With r²SCAN+rVV10, we obtain for CuC8H16S4Br in I4 an energy above the convex hull of 66 meV atom⁻¹, a cohesive energy of the solid of 4.04 eV atom⁻¹ and a density ρ of 2.10 g cm⁻³.
With DFT-r2SCAN, we obtain for Zn2Ti2SnO7 in Cmcm an energy above the convex hull of 112 meV atom⁻¹, a cohesive energy of the solid of 5.30 eV atom⁻¹, a density ρ of 4.65 g cm⁻³ and a ΔEf with SOC of -2.339 eV atom⁻¹.
Calculations on Li4Ti3S8 in R-3m with DFT-r2SCAN yield an energy above the convex hull of 36 meV atom⁻¹, a cohesive energy of the solid of 4.44 eV atom⁻¹ and a density ρ of 2.60 g cm⁻³.
With r²SCAN+U+rVV10, we obtain for CdMn3Br8 in R-3m an energy above the convex hull of 3 meV atom⁻¹ and a density ρ of 4.62 g cm⁻³.
Calculations on TlScSb2O8 in Cmmm with DFT-r2SCAN yield an energy above the convex hull of 36 meV atom⁻¹, a cohesive energy of the solid of 4.69 eV atom⁻¹, a density ρ of 6.86 g cm⁻³ and a ΔEf with SOC of -1.849 eV atom⁻¹.
With r²SCAN+U, we obtain for Cu3MgMn4O12 in Im-3 an energy above the convex hull of 63 meV atom⁻¹ and a density ρ of 5.66 g cm⁻³.
With r²SCAN+U, we obtain for BaPu2O4 in Fd-3m an energy above the convex hull of 0.0 meV atom⁻¹ and a density ρ of 8.44 g cm⁻³.
With r²SCAN+rVV10, we obtain for Pb3WO6 in P21/c an energy above the convex hull of 45 meV atom⁻¹, a cohesive energy of the solid of 5.22 eV atom⁻¹, a density ρ of 8.82 g cm⁻³ and a ΔEf with SOC of -1.658 eV atom⁻¹.
With r²SCAN+rVV10, we obtain for La3CuSiSe7 in P63 an energy above the convex hull of 0.0 meV atom⁻¹, a cohesive energy of the solid of 5.08 eV atom⁻¹ and a density ρ of 5.81 g cm⁻³. In experiments on La3CuSiSe7 (P63), the density is 5.836 g/cm³ (hexagonal, calculated from X-ray cell).
With r²SCAN+U, we obtain for RbNaPuCl6 in P-31c an energy above the convex hull of 5 meV atom⁻¹ and a density ρ of 3.06 g cm⁻³.
With r²SCAN+rVV10, we obtain for RbCuCdS2 in Cmme an energy above the convex hull of 15 meV atom⁻¹, a cohesive energy of the solid of 3.34 eV atom⁻¹ and a density ρ of 4.38 g cm⁻³.
Calculations on Cs4CaPu3O12 in R-3 with r²SCAN+U yield an energy above the convex hull of 47 meV atom⁻¹ and a density ρ of 7.24 g cm⁻³.
With DFT-r2SCAN, we obtain for PbFCl-type PrOCl in P4/nmm (remark: 4f levels left out) an energy above the convex hull of 0.0 meV atom⁻¹ and a density ρ of 5.57 g cm⁻³.
Calculations on HfV(PO4)3 in R3c with DFT-r2SCAN yield an energy above the convex hull of 51 meV atom⁻¹, a cohesive energy of the solid of 5.90 eV atom⁻¹, a density ρ of 3.62 g cm⁻³ and a ΔEf with SOC of -2.648 eV atom⁻¹.
With DFT-r2SCAN, we obtain for CsBiMo2O8 in P-3 an energy above the convex hull of 29 meV atom⁻¹, a cohesive energy of the solid of 5.11 eV atom⁻¹, a density ρ of 4.19 g cm⁻³ and a ΔEf with SOC of -1.983 eV atom⁻¹.
With r²SCAN+U+rVV10, we obtain for CsCr(NH3)6(ClO4)2Cl2 in R-3 an energy above the convex hull of 406 meV atom⁻¹ and a density ρ of 2.26 g cm⁻³.